Simulation summary

| Compound | Symmetry | System | Functional | Remark | Result | lab value |
|---|---|---|---|---|---|---|
| GaSe | - | sheet, two layers, turned 180°, Se over a hollow | HSE06@PBE | - | calculated smallest valence-to-conduction band gap at the same k-point 2.235 eV | - |
| CuCl | I41/amd | - | PBE+D3(BJ) | - | formation energy -0.39 eV atom⁻¹ | CuCl (F-43m): formation enthalpy = -138 kJ/mol (298 K) |
| Hf9Pd10 | P4/mmm, no. 123 | - | DFT (r2SCAN) | - | ρ_calc 12.40 g/cc; energy of cohesion 5.66 eV atom⁻¹; density of states at the Fermi energy 0.58 per eV per atom | - |
| K2CoO3 | Cmcm, no. 63 | - | r²SCAN+rVV10 | - | volume per atom 14.6 Å³/atom | - |
| RbNaPtTe2 | Pmmn, no. 59 | - | r²SCAN+rVV10 | - | volume per atom 30.5 Å³/atom | - |
| LaTh4Ni4 | Immm | - | DFT (r2SCAN) | - | ρ_calc 10.21 g/cc; energy relative to the most stable decomposition products 28 meV/atom; energy of cohesion 5.46 eV atom⁻¹ | - |
| LiAl7Si2N10 | P2_1, no. 4 | - | DFT (r2SCAN) | - | CB to CB+1 separation ΔE at the CBM k-point 0.99 eV; density of states effective mass of holes mdh 5.98 m₀; smallest vertical gap to the next band up among states near the conduction band edge 0.87 eV | - |
| MgFe6Ge6 | P6/mmm, no. 191 | - | DFT (r2SCAN) | - | ρ_calc 7.34 g/cc; energy relative to the most stable decomposition products 25 meV/atom; energy of cohesion 4.14 eV atom⁻¹; density of states at the Fermi energy 0.25 per eV per atom | density = 7.3 g/cm³ |
| Li4ZnP2 | R3m, no. 160 | - | DFT (r2SCAN) | - | rigidity modulus 45 GPa; elastic modulus (E) 105 GPa | - |
| CaAl2ThO6 | R32, no. 155 | - | hybrid DFT (HSE06) | - | calculated bandgap energy 6.63 eV | - |
| alpha-Zr | P63/mmc | - | DFT (r2SCAN) | - | ρ_calc 6.45 g/cc; energy of cohesion 5.68 eV atom⁻¹; density of states at the Fermi energy 0.76 per eV per atom | density = 6.53 g/cm³ (hcp, 298 K, uncertain), cohesive energy = 141.6 kcal/mol (α, standard sublimation enthalpy) |
| LiBO | Pnma, no. 62 | - | DFT-PBE | - | ρ_calc 2.61 g/cc; energy of cohesion 4.95 eV atom⁻¹; density of states at the Fermi energy 0.01 per eV per atom | - |
| Cs2KCeF6 | Fm-3m | - | DFT (r2SCAN) | - | volume per atom 22.5 Å³/atom | - |
| TiCuCoAl | P4mm, no. 99 | - | PET-OMat-S (machine-learned potential) | - | lowest Γ-point phonon frequency excluding acoustic modes (imaginary reported as negative) 142.6 cm⁻¹ | - |
| Zr2NiPd | Amm2 | - | DFT (r2SCAN) | - | volume per atom 17.9 Å³/atom | - |
| WSeTe | Imm2, no. 44 | 2D sheet, 2-layer | rev-vdW-DF2 | - | cleavage energy Ecl 0.36 J m⁻² | - |
| tungstenite (tungsten disulphide) | P6_3/mmc, no. 194 | - | r²SCAN+rVV10 | - | ρ_calc 7.58 g/cc; energy relative to the most stable decomposition products -916 meV/atom; energy of cohesion 5.77 eV atom⁻¹ | density = 7.5 g/cm³ (C7), cohesive energy = 5.78 eV per atom |
| Ni4GeSi3 | R3 | - | DFT (LDA) | - | D(E) averaged from about 0.2 eV below to about 0.2 eV above EF 0.344 states/eV per atom | - |
| cubic K2PtBr6 | Fm-3m | (111) surface, 12.2 Å film | DFT (r2SCAN) | - | E_vac − E_CBM 4.97 eV | - |
| AgNb2S4 | P3m1, no. 156 | - | rev-vdW-DF2 | - | net magnetic moment μ 0.00 μB per atom | - |
| KTl | Pm-3m, no. 221 | - | DFT (r2SCAN) | - | ρ_calc 5.43 g/cc; energy relative to the most stable decomposition products 165 meV/atom; energy of cohesion 1.49 eV atom⁻¹; density of states at the Fermi energy 0.76 per eV per atom | - |
| ErFeSi | P4/nmm, no. 129 | - | DFT-PBE | - | B0 104 GPa | - |
| Sr4As2O | I4/mmm, no. 139 | - | DFT (r2SCAN) | - | high-frequency dielectric constant 6.71 | - |
| LaS (lanthanum monosulphide) | Pm-3m, no. 221 | (211) facet | DFT (r2SCAN) | - | work function φ 2.57 eV | LaS (phase not stated): work function = 3.73 eV (1500 K, thermionic emission) |
| MoSi2-type Ti2Pd | - | (001)-plane biaxial strain: +1.5% | MEAM (force field) | doubtful: it relaxed to a cell whose proportions differ from the given one's by over 8% | ΔE vs. the undeformed cell 2.899 meV/atom; average in-plane normal stress (+ tensile, − compressive) 1.962 GPa | - |
| SnNb3S6 | P63/mcm | - | DFT (r2SCAN) | - | ρ_calc 4.60 g/cc; energy relative to the most stable decomposition products -36 meV/atom; energy of cohesion 5.21 eV atom⁻¹; density of states at the Fermi energy 0.29 per eV per atom | SnNb3S6 (hexagonal, Sn-intercalated NbS2): density = 4.707 g/cm³ (calculated from X-ray cell) |
| Na2FeO3 | P1 | - | r²SCAN+U | - | ρ_calc 3.76 g/cc | - |
| PbIn2Zr2S4 | P-3m1 | - | DFT-PBEsol | - | net magnetic moment μ 0.00 μB per atom | - |
| Ti3AlB | Pm-3m, no. 221 | - | PET-OMAD-S (machine-learned potential) | - | shear modulus (VRH average) 85.92 GPa; VRH Young's modulus 211.2 GPa; second-order elastic constant C11 293.5 GPa; second-order elastic constant C12 48.09 GPa; second-order elastic constant C44 67.46 GPa; νH 0.229 | - |
| zincblende boron nitride | - | - | PBE+D4 | - | static dielectric constant 6.9 | static permittivity = 7 (cubic) |
| TaCo2Ni7 | P4/nmm, no. 129 | - | DFT (r2SCAN) | - | formation energy -0.11 eV atom⁻¹ | - |
| La4Ac2TlIn | I4/mmm | - | r²SCAN+rVV10 | - | volume per atom 33.7 Å³/atom | - |